Computed values

When GdAlO3(110) on hexagonal BN(0001) is calculated with r2SCAN+rVV10, the interface separation energy is 0.457 J/m2, the shortest nearest-neighbour distance across the interface is 2.68 Å and the interface dipole (ID) is 0.289 eV.
We ran r2SCAN+rVV10 on P63/mmc VP(10-10) on P63/mmc Lu(0001) and found that its interface separation energy is 3.10 J/m2, its shortest nearest-neighbour distance across the interface is 2.62 Å and its ΔΦ (film relative to the substrate) is 1.33 eV.
When InAs(110) on GaSb(110) is calculated with r2SCAN+rVV10, the interface separation work (W_sep) is 1.39 J/m2, the smallest atom-to-atom distance between the two slabs is 2.46 Å and the interfacial dipole step Δ_dip is 0.02 eV.
When KCl(110) on ScNiBi(110), fit 2 is calculated with r2SCAN+rVV10, the interface separation energy is 0.843 J/m2, the shortest nearest-neighbour distance across the interface is 2.55 Å and the interface dipole (ID) is -2.60 eV.
When Y2O3(110) on SrS(100) is calculated with r2SCAN+rVV10, the interface separation energy is 0.782 J/m2, the shortest nearest-neighbour distance across the interface is 2.49 Å and the interface dipole (ID) is -0.597 eV.
We ran r2SCAN+rVV10 on CuSe2(001) on 4H SiC(10-10) (remark: this method failed a lab check: work of separation) and found that its interface separation energy is 2.26 J/m2.
When Au(111) on InSe(0001) (P-6m2), fit 2 is calculated with r2SCAN+rVV10 (remark: this method failed a lab check: work of separation), the interface separation energy is 0.595 J/m2.
When Na(100) on Ge(110), fit 4 is calculated with r2SCAN+rVV10 (remark: this method failed a lab check: work of separation), the interface separation energy is 1.42 J/m2.
We ran r2SCAN+rVV10 on Hf(0001) on CoAl(110) and found that its interface separation energy is 4.43 J/m2, its shortest nearest-neighbour distance across the interface is 2.42 Å and its ΔΦ (film relative to the substrate) is -0.430 eV.
We ran r2SCAN+rVV10 on Rh(110) on YTaO4(001), fit 2 (remark: this method failed a lab check: work of separation) and found that its interface separation energy is 1.50 J/m2.
We ran r2SCAN+rVV10 on Rh(100) on monoclinic HfO2(10-1) (remark: this method failed a lab check: work of separation) and found that its interface separation energy is 1.64 J/m2.
We ran r2SCAN+rVV10 on BaSiF6(11-20) on Rb2PtCl6(111) and found that its interface separation energy is 0.344 J/m2, its shortest nearest-neighbour distance across the interface is 2.80 Å and its interface dipole (ID) is 0.514 eV.
When KMgF3(100) on Ba3TiS5(001) is calculated with r2SCAN+rVV10, the interface separation energy is 0.609 J/m2, the shortest nearest-neighbour distance across the interface is 2.38 Å and the interface dipole (ID) is -0.415 eV.
We ran r2SCAN+rVV10 on NaBr(100) on hexagonal BN(0001) and found that its interface separation energy is 0.232 J/m2, its shortest nearest-neighbour distance across the interface is 3.50 Å and its interface dipole (ID) is 0.225 eV.
We ran r2SCAN+rVV10 on Ni3P(110) on cubic GaN(110) (remark: this method failed a lab check: work of separation) and found that its interface separation energy is 1.77 J/m2.
We ran r2SCAN+rVV10 on Al4C3(0001) on RbDyO2(0001) and found that its interface separation energy is 0.243 J/m2, its shortest nearest-neighbour distance across the interface is 3.78 Å and its interface dipole (ID) is 1.45 eV.